Simulation summary

At the r2SCAN+rVV10 level, TlHgCl$_2$ [I4/mmm] shows a net magnetic moment μ of 0.00 μ_B/atom.
According to r2SCAN meta-GGA, LiWIr2 [R3m] has a net magnetic moment μ of 0.00 μ_B/atom.
According to r2SCAN+rVV10, Ba$_3$B$_2$Se$_6$ [C2/c] has a net magnetic moment μ of 0.00 μ_B/atom.
According to r2SCAN meta-GGA, KTaB$_2$O$_6$ [Cm] has a net magnetic moment μ of 0.00 μ_B/atom.
At the HSE06+D3 level, KPt4Ge [P-6m2] shows a net magnetic moment μ of 0.00 μ_B/atom.
According to DFT (PBE), Li2Pd [P6/mmm] has a net magnetic moment μ of 0.00 μ_B/atom.
At the r2SCAN+rVV10 level, RbHSe·H2O [Cmc21] shows a net magnetic moment μ of 0.00 μ_B/atom.
According to DFT (PBEsol), B4NiNp [Pbam] (remark: the magnetic order is undecided) has a net magnetic moment μ of 0.47 μ_B/atom.
According to DFT (PBEsol), ScPdH [P4/nmm] has a net magnetic moment μ of 0.00 μ_B/atom.
At the r2SCAN meta-GGA level, Li$_2$Tm$_2$Zn$_{15}$ [R$\bar{3}$m] (remark: 4f moments left out) shows a net magnetic moment μ of 0.00 μ_B/atom.
According to r2SCAN meta-GGA, lithium monophosphide (LiP) [P2$_1$/c] has a net magnetic moment μ of 0.00 μ_B/atom.
At the DFT (PBEsol) level, K$_2$TlGaTe$_4$ [I$\bar{4}$2m] shows a net magnetic moment μ of 0.00 μ_B/atom.